Simulation summary

NaIn3 (space group I4/mmm) by OFR2 => cell volume V (8 atoms) 195.4 Å³